Calculated properties

Formula, Space group, Functional, non-SOC r2SCAN band gap [eV]
RhCd₂KF₈, P2/m, r2SCAN, 2.03
Ag₈TeSe₆, Pmn2₁, r2SCAN, 0.07
GaInCu₂Se₄, I4̄, r2SCAN, 0.31
Rb₂BiMoO₈P, Ibca, r2SCAN, 3.88
Y₂RbCsS₄, P6̄m2, r2SCAN, 2.66
MoSr₃N₄, Pmn2₁, r2SCAN, 2.51
Li₂RbAsSe₄, I4̄2m, r2SCAN, 1.30
WBaN₃, P2, r2SCAN, 1.21